First-principles data

[r2SCAN+U shifted to the HSE06 gap] BaMgCoF₆ (C2/c): long-wavelength index of refraction = 1.45, optical dielectric constant = 2.10, n(589 nm) = 1.46, optical anisotropy Δn in the long-wavelength limit = 0.003, birefringence value (Δn) at λ = 589 nm = 0.004, Abbe coefficient = 88
[r2SCAN+rVV10 shifted to the HSE06 gap] RbCaVS₄ (P2₁/m): long-wavelength index of refraction = 2.33, optical dielectric constant = 5.44, n(589 nm) = 2.58, optical anisotropy Δn in the long-wavelength limit = 0.091, birefringence value (Δn) at λ = 589 nm = 0.158, energy at which direct absorption first reaches 1 per micrometre = 2.69 eV
[r2SCAN shifted to the HSE06 gap] LiZrNiGa (F-43m): long-wavelength index of refraction = 4.46, optical dielectric constant = 19.9, n(589 nm) = 4.40, energy at which direct absorption first reaches 1 per micrometre = 1.53 eV, calculated E_onset − E_g = 0.39 eV, energy at which direct absorption first reaches 10 per micrometre = 1.68 eV
[r2SCAN shifted to the HSE06 gap] GaMo4Se8 (R3m): long-wavelength index of refraction = 3.47, optical dielectric constant = 12.0, n(589 nm) = 3.82, optical anisotropy Δn in the long-wavelength limit = 0.004, birefringence value (Δn) at λ = 589 nm = 0.126, energy at which direct absorption first reaches 1 per micrometre = 1.14 eV
[r2SCAN+rVV10 shifted to the HSE06 gap] C₁₉H₁₂O₂S (P1̄): long-wavelength index of refraction = 2.09, optical dielectric constant = 4.38, n(589 nm) = 2.54, optical anisotropy Δn in the long-wavelength limit = 0.961, birefringence value (Δn) at λ = 589 nm = 1.960, energy at which direct absorption first reaches 1 per micrometre = 1.99 eV
[r2SCAN shifted to the HSE06 gap] Rb₂BrClF₈ (Immm): long-wavelength index of refraction = 1.65, optical dielectric constant = 2.72, n(589 nm) = 1.68, optical anisotropy Δn in the long-wavelength limit = 0.379, birefringence value (Δn) at λ = 589 nm = 0.410, Abbe coefficient = 34
[r2SCAN shifted to the HSE06 gap] TlBeMnS₃ (Cmcm): long-wavelength index of refraction = 2.83, optical dielectric constant = 8.00, n(589 nm) = 3.14, optical anisotropy Δn in the long-wavelength limit = 0.370, birefringence value (Δn) at λ = 589 nm = 0.588, energy at which direct absorption first reaches 1 per micrometre = 1.30 eV
[r2SCAN shifted to the HSE06 gap] Li₂NbO₂N (C2/c): long-wavelength index of refraction = 2.49, optical dielectric constant = 6.21, n(589 nm) = 2.81, optical anisotropy Δn in the long-wavelength limit = 0.566, birefringence value (Δn) at λ = 589 nm = 1.109, energy at which direct absorption first reaches 1 per micrometre = 2.23 eV
[r2SCAN+rVV10 shifted to the HSE06 gap] Rb₆IBr₂Cl₃ (C2/m): long-wavelength index of refraction = 1.60, optical dielectric constant = 2.56, n(589 nm) = 1.62, optical anisotropy Δn in the long-wavelength limit = 0.003, birefringence value (Δn) at λ = 589 nm = 0.003, Abbe coefficient = 38
[r2SCAN shifted to the HSE06 gap + spin-orbit coupling] Bi₃SbSe₆ (P2₁/m): long-wavelength index of refraction = 4.13, optical dielectric constant = 17.0, n(589 nm) = 4.92, optical anisotropy Δn in the long-wavelength limit = 0.454, birefringence value (Δn) at λ = 589 nm = 0.581, energy at which direct absorption first reaches 1 per micrometre = 0.97 eV
[r2SCAN+rVV10 shifted to the HSE06 gap] InSn₃Cl₇ (C2/m): long-wavelength index of refraction = 2.27, optical dielectric constant = 5.13, n(589 nm) = 2.40, optical anisotropy Δn in the long-wavelength limit = 0.118, birefringence value (Δn) at λ = 589 nm = 0.162, Abbe coefficient = 12
[r2SCAN shifted to the HSE06 gap] Rb4U5O16Cl2 (P21/c): long-wavelength index of refraction = 1.87, optical dielectric constant = 3.49, n(589 nm) = 1.91, optical anisotropy Δn in the long-wavelength limit = 0.020, birefringence value (Δn) at λ = 589 nm = 0.020, Abbe coefficient = 25
[r2SCAN shifted to the HSE06 gap] Na2PdH4 (I4/mmm): long-wavelength index of refraction = 1.86, optical dielectric constant = 3.46, n(589 nm) = 1.94, optical anisotropy Δn in the long-wavelength limit = 0.036, birefringence value (Δn) at λ = 589 nm = 0.005, Abbe coefficient = 15
[r2SCAN+rVV10 shifted to the HSE06 gap] PtSnF₆ (C2/m): long-wavelength index of refraction = 1.63, optical dielectric constant = 2.66, n(589 nm) = 1.65, optical anisotropy Δn in the long-wavelength limit = 0.061, birefringence value (Δn) at λ = 589 nm = 0.062, Abbe coefficient = 38
[r2SCAN+rVV10 shifted to the HSE06 gap] CsPu2Cl7 (Cmmm): long-wavelength index of refraction = 1.70, optical dielectric constant = 2.89, n(589 nm) = 1.72, optical anisotropy Δn in the long-wavelength limit = 0.025, birefringence value (Δn) at λ = 589 nm = 0.030, Abbe coefficient = 40 [observed: CsPu2Cl7 (phase not stated): refractive index = 1.85 (at 589 nm)]
[r2SCAN shifted to the HSE06 gap] YNbPt₂Sn₂ (Pmn2₁): long-wavelength index of refraction = 4.16, optical dielectric constant = 17.3, n(589 nm) = 5.55, optical anisotropy Δn in the long-wavelength limit = 0.014, birefringence value (Δn) at λ = 589 nm = 0.409, energy at which direct absorption first reaches 1 per micrometre = 1.57 eV
[r2SCAN+rVV10 shifted to the HSE06 gap] TlScGa₂Br₆ (R3): long-wavelength index of refraction = 2.13, optical dielectric constant = 4.52, n(589 nm) = 2.25, optical anisotropy Δn in the long-wavelength limit = 0.053, birefringence value (Δn) at λ = 589 nm = 0.077, Abbe coefficient = 11
[r2SCAN+U shifted to the HSE06 gap] V₄O₃F₉ (P1): long-wavelength index of refraction = 1.92, optical dielectric constant = 3.69, n(589 nm) = 2.08, optical anisotropy Δn in the long-wavelength limit = 0.199, birefringence value (Δn) at λ = 589 nm = 0.228, energy at which direct absorption first reaches 1 per micrometre = 2.52 eV
[r2SCAN+U+rVV10 shifted to the HSE06 gap] K₂MnSnI₆ (R3̄): long-wavelength index of refraction = 2.21, optical dielectric constant = 4.87, n(589 nm) = 2.40, optical anisotropy Δn in the long-wavelength limit = 0.028, birefringence value (Δn) at λ = 589 nm = 0.033, energy at which direct absorption first reaches 1 per micrometre = 2.82 eV
[r2SCAN shifted to the HSE06 gap] CuZnRhF₆ (P4₂nm): long-wavelength index of refraction = 2.54, optical dielectric constant = 6.46, n(589 nm) = 0.45, optical anisotropy Δn in the long-wavelength limit = 0.211, birefringence value (Δn) at λ = 589 nm = 0.569, energy at which direct absorption first reaches 1 per micrometre = 1.36 eV
[r2SCAN+rVV10 shifted to the HSE06 gap] C₁₀H₁₅NO₃ (P2₁): long-wavelength index of refraction = 1.64, optical dielectric constant = 2.69, n(589 nm) = 1.65, optical anisotropy Δn in the long-wavelength limit = 0.046, birefringence value (Δn) at λ = 589 nm = 0.052, Abbe coefficient = 62
[r2SCAN+rVV10 shifted to the HSE06 gap] Cs₂CaMgSb₂ (P4̄m2): long-wavelength index of refraction = 2.59, optical dielectric constant = 6.72, n(589 nm) = 3.08, optical anisotropy Δn in the long-wavelength limit = 0.041, birefringence value (Δn) at λ = 589 nm = 0.084, energy at which direct absorption first reaches 1 per micrometre = 2.08 eV
[r2SCAN shifted to the HSE06 gap] Rb₃HSe₂O₈ (C2/m): long-wavelength index of refraction = 1.61, optical dielectric constant = 2.58, n(589 nm) = 1.62, optical anisotropy Δn in the long-wavelength limit = 0.056, birefringence value (Δn) at λ = 589 nm = 0.058, Abbe coefficient = 60
[r2SCAN shifted to the HSE06 gap] Ag₂HgSF₂ (Cmcm): long-wavelength index of refraction = 2.15, optical dielectric constant = 4.61, n(589 nm) = 2.24, optical anisotropy Δn in the long-wavelength limit = 0.029, birefringence value (Δn) at λ = 589 nm = 0.037, energy at which direct absorption first reaches 1 per micrometre = 3.04 eV
[r2SCAN shifted to the HSE06 gap] BaCuScSeS₂ (Cmcm): long-wavelength index of refraction = 2.58, optical dielectric constant = 6.67, n(589 nm) = 2.83, optical anisotropy Δn in the long-wavelength limit = 0.172, birefringence value (Δn) at λ = 589 nm = 0.255, energy at which direct absorption first reaches 1 per micrometre = 2.37 eV
[r2SCAN shifted to the HSE06 gap] Sr5(AsO4)3Cl (P63/m): long-wavelength index of refraction = 1.72, optical dielectric constant = 2.95, n(589 nm) = 1.74, optical anisotropy Δn in the long-wavelength limit = 0.002, birefringence value (Δn) at λ = 589 nm = 0.002, Abbe coefficient = 57
[r2SCAN shifted to the HSE06 gap] Li₃PbMnO₆ (P1): long-wavelength index of refraction = 2.49, optical dielectric constant = 6.18, n(589 nm) = 2.43, optical anisotropy Δn in the long-wavelength limit = 0.479, birefringence value (Δn) at λ = 589 nm = 0.497, energy at which direct absorption first reaches 1 per micrometre = 1.63 eV
[r2SCAN shifted to the HSE06 gap] BaSrAg₂Te₂F₂ (P4mm): long-wavelength index of refraction = 2.45, optical dielectric constant = 5.98, n(589 nm) = 2.67, optical anisotropy Δn in the long-wavelength limit = 0.035, birefringence value (Δn) at λ = 589 nm = 0.100, energy at which direct absorption first reaches 1 per micrometre = 2.34 eV
[r2SCAN+rVV10 shifted to the HSE06 gap] C₁₆H₂₂Cl₆F₂N₂Sn (P1̄): long-wavelength index of refraction = 1.73, optical dielectric constant = 2.98, n(589 nm) = 1.76, optical anisotropy Δn in the long-wavelength limit = 0.165, birefringence value (Δn) at λ = 589 nm = 0.185, Abbe coefficient = 29
[r2SCAN+rVV10 shifted to the HSE06 gap] C13H11NNiO6 (P-1): long-wavelength index of refraction = 1.77, optical dielectric constant = 3.13, n(589 nm) = 1.81, optical anisotropy Δn in the long-wavelength limit = 0.250, birefringence value (Δn) at λ = 589 nm = 0.277, Abbe coefficient = 26
[r2SCAN shifted to the HSE06 gap] CaAs₂O₆ (P6₃/mcm): long-wavelength index of refraction = 1.80, optical dielectric constant = 3.25, n(589 nm) = 1.82, optical anisotropy Δn in the long-wavelength limit = 0.049, birefringence value (Δn) at λ = 589 nm = 0.052, Abbe coefficient = 58 [observed: CaAs2O6 (P-31m): refractive index = 1.635 (at 589 nm, greatest principal value)]
[r2SCAN shifted to the HSE06 gap + spin-orbit coupling] NaPbLaBr6 (P-31c): long-wavelength index of refraction = 1.96, optical dielectric constant = 3.83, n(589 nm) = 2.03, optical anisotropy Δn in the long-wavelength limit = 0.024, birefringence value (Δn) at λ = 589 nm = 0.025, Abbe coefficient = 17